tetragonal AuNbNiZn [P4mm] by DFT-r2SCAN → EFG asymmetry (Nb) 0.00, zz component of the Ni electric-field-gradient tensor in its principal axis system 0.38 ×10²¹ V/m², EFG asymmetry (Ni) 0.00